First-principles data

PBEsol run on Pb2AlNbO6 (Fm-3m) finished: volume of the unit cell = 478.9 Å³, number of formula units Z = 4
HSE06 run on BaSr2Sn3O9 (C2) finished: unit cell volume = 808.8 Å³, number of atoms in the cell = 60
LDA run on TiNb3C4 (Cmmm) finished: cell volume V = 169.1 Å³, number of formula units Z = 2
LDA run on WNb (Cmmm) finished: conventional cell volume = 64.66 Å³, number of formula units Z = 2
HISS run on Re3CdGe2 (P6/mmm) finished: unit cell volume (Z = 1) = 105.3 Å³
HSEsol run on Y3BiO6 (R-3) finished: cell volume V (hexagonal axes) = 906.6 Å³, number of formula units Z = 6
r²SCAN run on CaMgC2N4 (P2/m) finished: cell volume = 100.5 Å³, number of formula units Z = 1
r²SCAN run on LaGaWO6 (R3) finished: unit cell volume (hexagonal axes) = 340.7 Å³, number of formula units Z = 3
PBEsol run on SnO2 (P3_221) finished: unit cell volume = 148.0 Å³, number of atoms in the cell = 9
PBE run on Nd11Mn4In9 (Cmmm) finished: volume of the unit cell (Z = 2) = 1287 Å³
r²SCAN run on hexagonal InGaO3 (P6_3/mmc) finished: cell volume V (Z = 2) = 115.0 Å³
HSE06 run on Zr3C2 (P4/mbm) finished: cell volume (10 atoms) = 134.4 Å³
r²SCAN run on BaRhSnGe (P4/nmm) finished: conventional cell volume (Z = 2) = 217.0 Å³, volume per atom = 27.13 Å³
r²SCAN+U run on Ni2MnF6 (P-31m) finished: conventional cell volume = 104.9 Å³, number of formula units Z = 1
optB86b-vdW run on Ag2Sr3O4Cl2 (I4/mmm) finished: volume of the conventional unit cell = 383.2 Å³, number of formula units Z = 2
PBE run on RbFe2In9 (Cmmm) finished: cell volume V = 603.1 Å³, number of atoms in the cell = 24
LDA run on zinc-blende CdTe (F-43m) finished: volume of the conventional unit cell = 260.4 Å³, number of formula units Z = 4
SevenNet-0 (machine-learned potential) run on Li3ZnSn (R3m) finished: cell volume (hexagonal axes) = 255.0 Å³, number of atoms in the cell = 15
GFN1-xTB (tight binding) run on ordered Ga0.5Al0.5P (P3m1) finished: cell volume (4 atoms) = 87.71 Å³, volume per atom = 21.93 Å³
PBE run on SrLa2ZnO5 (I4/mcm) finished: volume of the conventional unit cell (36 atoms) = 545.0 Å³, volume per atom = 15.14 Å³
PBE run on Sn2SSe (R-3m) finished: unit cell volume (hexagonal axes) = 314.9 Å³, number of formula units Z = 3
B3LYP run on cyanospinel K2Cd(CN)4 finished: volume of the conventional unit cell (Z = 8) = 2235 Å³
PBE run on lacunar spinel GaV4S8 (F-43m) finished: conventional cell volume = 912.1 Å³, number of atoms in the cell = 52
PBEsol run on TiPt2Al (P4mm) finished: unit cell volume (Z = 1) = 61.73 Å³